DFT results

compound	symmetry	case	functional	remark	result	expt.
pyrochlore Y2Ge2O7	Fd-3m	F on O's site, site 48f at 0.42 0.12 0.12, in the growth that favours it most	r²SCAN with HSE06 band edges	further charges may be stable	formation energy E_f of the defect with charge +1 for a Fermi level at the top of the valence band -2.51 eV; formation energy E_f of the defect with charge -1 for a Fermi level at the top of the valence band 7.68 eV	-
MgCd2Y3Au2Ag	Ama2	-	PBEsol	-	formation energy per atom -0.6 eV per atom	-
Zr2CoH5 (211)	P4/ncc	terminated by H over H and H	r²SCAN	-	magnetization integrated within the sphere around each topmost Co atom 1.35 μB	-
Ba2SrPd4Sn3	P-4m2	-	r²SCAN	-	partial DOS of Ba 5d states at E_F per eV and Ba atom 0.65; partial DOS of Sr 4d states at E_F per eV and Sr atom 0.38; partial DOS of Pd 4d states at E_F per eV and Pd atom 0.26; partial DOS of Sn 5s states at E_F per eV and Sn atom 0.047; partial DOS of Sn 5p states at E_F per eV and Sn atom 0.78	-
Er2FeGa8	P4/mmm	-	r²SCAN	-	shear modulus 52.6 GPa; elastic modulus 130 GPa; Poisson's ratio (μ) 0.23; theoretical density 8.13 g/cc; incompressibility K 81.3 GPa; universal anisotropic index 0.07	-
silver aluminium telluride	I-42d	-	an optimally tuned hybrid with spin-orbit coupling	-	calculated E_g 2.3 eV	band gap = 2.27 eV (chalcopyrite, direct)
Hf2SnPtS8	C2/m	-	PBEsol	-	formation energy per atom -0.9 eV per atom	-
Ti(IO3)4	P-1	holes	r²SCAN + spin-orbit coupling	-	thermopower at 600 K for a doping level of 1e+18 cm⁻³ 747 uV/K; thermopower at 600 K for a doping level of 1e+19 cm⁻³ 549 uV/K; thermopower at 600 K for a doping level of 1e+20 cm⁻³ 351 uV/K; thermopower at 600 K for a doping level of 1e+21 cm⁻³ 158 uV/K	-
CsFeP4O12	P21	-	r²SCAN+U	-	ΔE_hull 0.0 meV per atom; theoretical density 3.23 g/cc	-
Al5N2AsSb2	Cm	-	PBEsol	-	mean atomic volume 18 Å³ per atom	-
LaNiRhSnP	P4/nmm	-	r²SCAN	-	shear modulus 69.9 GPa; elastic modulus 178 GPa; Poisson's ratio (μ) 0.28; theoretical density 8.29 g/cc; incompressibility K 132 GPa; universal anisotropic index 0.34	-
Ba3GaO	Pm-3m	-	r²SCAN+rVV10	-	local magnetic moment on Ga 0.32 μB	-
BaAu2SiS2Se2	P21212	-	HSE06	-	mean atomic volume 27 Å³ per atom	-
LuFeNO	P4/mmm	-	PBEsol	-	bulk modulus B 174 GPa	-
Sb2AsS2	C2/m	Cl on S's site, site 4i at 0.2 0 0.74, in the growth that favours it most	r²SCAN+rVV10 with HSE06 band edges	further charges may be stable	defect formation enthalpy with the Fermi energy at midgap 0.39 eV	-
Cu2MgGeSe4	I-42m	(101) surface, ending in Se over Ge, from the bulk band edges	HSE06	-	surface ionisation energy 5.9 eV	-